Calculated properties

Formula, Symmetry, Method, Remark, Result
FeGaN2, Pna21, r2SCAN, -, unit cell volume (Z = 4) 182.1 Å³
LiYZr2O6, Pmc21, r2SCAN, -, volume of the conventional unit cell (Z = 2) 246.6 Å³
Mn2AlSi2, P-3m1, rMS-RPBEl, not the ground state, cell volume (Z = 1) 68.68 Å³; volume per atom 13.74 Å³
Cs2CrO4, Pnma, r2SCAN, -, unit-cell volume (28 atoms) 596.7 Å³
Cs3CaNp2O9, P-3m1, r2SCAN, -, unit cell volume 255.5 Å³; number of formula units Z 1
Te5Se, C2, PBEsol, -, unit cell volume (Z = 2) 368.1 Å³; volume per atom 30.67 Å³
W2Mo2NbCrC6, Cm, HSE06, -, volume of the unit cell (24 atoms) 241.7 Å³; volume per atom 10.07 Å³
La2PtGa3, Imm2, r2SCAN, -, cell volume V 282.9 Å³; number of atoms in the cell 12